Calculated properties

Formula & Method & Remark & Valence band offset (WS$_{2}$ relative to WTeSe) [eV] \\
\hline
bilayer with WTeSe on top of WS$_{2}$ & r2SCAN+rVV10 with HSE06 band edges & this method failed a lab check: barrier for holes & -0.451 \\